Simulation summary

Nb2W2As3P5 (Cm) by r2SCAN -> unit-cell volume 389.3 Å³, number of formula units Z 2
K2MgGeS4 (Fddd) by r2SCAN+rVV10 -> volume of the unit cell 1697 Å³, number of formula units Z 8
barium yttrium manganese oxide Ba₄Y₂Mn₇O₁₅ (Cmmm, #65) by PBE+U -> volume of the conventional unit cell (56 atoms) 831.6 Å³, volume per atom 14.85 Å³
TaNbCo₃Ni₃ intermetallic (Amm2, #38) by PET-OMat-S (machine-learned potential) -> unit cell volume (16 atoms) 194.3 Å³
YGa2AlN4 (P3m1) by PBEsol -> cell volume (Z = 1) 100.9 Å³, volume per atom 12.62 Å³
TaRu₂Ag intermetallic (I4̄m2, #119) by PBEsol -> unit-cell volume 119.5 Å³, number of formula units Z 2
Fe₂PtNi intermetallic (Pmmm, #47) by SevenNet-0 (machine-learned potential) -> conventional cell volume 49.11 Å³, number of atoms in the cell 4, volume per atom 12.28 Å³
manganese ruthenium cobalt germanide MnRuCo₂Ge₂ (P3̄m1, #164) by PET-OMat-S (machine-learned potential) -> conventional cell volume 76.00 Å³, number of formula units Z 1
ruthenium tungsten selenide RuW₂Se₄ (P1̄, #2) by r2SCAN -> volume of the conventional unit cell (Z = 2) 304.5 Å³, volume per atom 21.75 Å³
Fe₂Mn₃Ni intermetallic (C2/m, #12) by PET-OMat-S (machine-learned potential) (remark: not the ground state) -> volume of the conventional unit cell (Z = 2) 128.3 Å³
Cu2BiGaO4 (P-3m1) by PBEsol -> unit-cell volume (8 atoms) 109.2 Å³
GeO₄Ti (I4̄m2, #119) by CHGNet 0.3.0 (machine-learned potential) -> cell volume V (12 atoms) 137.2 Å³, volume per atom 11.43 Å³
HgMg₃SeTe₃ (R3m, #160) by PBEsol -> unit-cell volume (hexagonal axes) 765.7 Å³, number of atoms in the cell 24
W2IrPt (P4/mmm) by MS-B86bl -> unit cell volume 59.51 Å³, number of formula units Z 1, volume per atom 14.88 Å³
Ge₂O₅Zn (Pmma, #51) by HSE06 -> unit cell volume (Z = 2) 209.1 Å³
aluminum phosphide AlP (I4mm, #107) by PBEsol -> cell volume V (Z = 2) 69.26 Å³, volume per atom 17.31 Å³
cesium copper vanadium chloride CsCuVCl₆ (C2, #5) by r2SCAN+U+rVV10 -> cell volume V (Z = 2) 524.2 Å³
Ba2NbN3 (C2/c) by PET-MAD-S 1.6 (machine-learned potential) -> unit cell volume 964.5 Å³, number of atoms in the cell 48
sodium lithium niobium oxide NaLiNb₂O₆ (R3, #146) by PBE -> cell volume (hexagonal axes) 370.6 Å³, number of formula units Z 3
ScCuCo2C (P4/mmm) by rev-vdW-DF2 -> cell volume (5 atoms) 57.09 Å³, volume per atom 11.42 Å³
indium silicide In₂Si (Fm3̄m, #225) by PET-OMat-S (machine-learned potential) -> cell volume V 312.3 Å³, number of atoms in the cell 12
bronze-phase O₂Ti by rigid-ion Morse (force field) (remark: doubtful: it relaxed to a cell whose proportions differ from the given one's by over 8%) -> unit cell volume 294.0 Å³, number of atoms in the cell 24, volume per atom 12.25 Å³
AsIn₄P₃ (Amm2, #38) by PBEsol -> unit-cell volume (16 atoms) 416.9 Å³
magnesium boride MgB₄ (Pnma, #62) by PBE -> unit cell volume (Z = 4) 179.0 Å³